Simulation summary

trigonal V2TeSe3 (#164) by HSE06+D3(BJ) → cell volume V 240.8 Å³, number of atoms in the cell 12, volume per atom 20.07 Å³
tetragonal PbSn4Se5 (#87) by PET-OMAD-S (machine-learned potential) → conventional cell volume (20 atoms) 534.3 Å³, volume per atom 26.72 Å³